formula	symmetry	functional	result
rhombohedral manganese ruthenium oxide (MnRuO₃)	R3c	DFT (PBE)	cell volume (hexagonal axes, 30 atoms) 310.1 Å³
CrB-type SrSi	Cmcm	DFT (PBE)	volume of the unit cell 221.8 Å³; number of formula units Z 4